r²SCAN+rVV10 predicts that tetragonal Cl1 Ni1 O3 Sr2 in P4/nmm has a unit-cell volume of 209.8 Å³ and a number of atoms in the cell of 14.
r²SCAN+U+rVV10 predicts that Co2TaSbO6 in P-3 has a unit cell volume of 258.8 Å³ and a number of formula units Z of 2.